Simulation summary

crystal & space group & theory & unit cell volume [Å³] & number of atoms in the cell \\
\hline
Cu4Cd3SnBi4 & #215 & MACE-MPA-0 (machine-learned potential) & 285.5 & 12 \\